GGA-PBEsol run on BeCd2ZnSe4 (R3m) finished: unit cell volume (hexagonal axes) = 569.1 Å³, number of formula units Z = 3
r²SCAN run on calcium diantimonide (CaSb2) (P21/m) finished: unit cell volume (6 atoms) = 176.7 Å³
GGA-PBEsol run on FeCoPd2Mn2Ni2 (P2/m) (remark: doubtful) finished: conventional cell volume (16 atoms) = 190.4 Å³
PET-OMat-S (machine-learned potential) run on Zr3ScFe2Pd2 (I4mm) (remark: doubtful: it relaxed to a cell whose proportions differ from the given one's by over 8%) finished: volume of the conventional unit cell = 274.4 Å³, number of atoms in the cell = 16
rev-vdW-DF2 run on RbHSO4 (P1) finished: volume of the unit cell = 102.9 Å³, number of formula units Z = 1, volume per atom = 14.70 Å³
r²SCAN run on La2YbO4I (P4/mmm) finished: cell volume (Z = 1) = 157.2 Å³
MACE-MPA-0 (machine-learned potential) run on silicon diphosphate (SiP2O7) (P63/m) finished: cell volume V = 240.4 Å³, number of formula units Z = 2, volume per atom = 12.02 Å³
r²SCAN run on CrPd2PtNi4 (P4/mmm) (remark: not the ground state; doubtful) finished: cell volume = 101.9 Å³, number of formula units Z = 1